CaCoGeO4 (space group Pnma) | r2SCAN+U | net magnetic moment 0.4 μB per atom
Ba2YTiO6 (space group Fm-3m) | r2SCAN | net magnetic moment 0.1 μB per atom
D03 FeCo₃ | r2SCAN | net magnetic moment 2.1 μB per atom
Gd3Y13O24 (space group P1) | r2SCAN | net magnetic moment 0.2 μB per atom